rhombohedral yttrium oxyfluoride (R3̄m) was studied in the Bethe-Salpeter equation for an X-ray absorption spectrum (on r²SCAN's bands), where its cross-section at the first peak of the F K edge by the Bethe-Salpeter equation equals 1.13 Mb.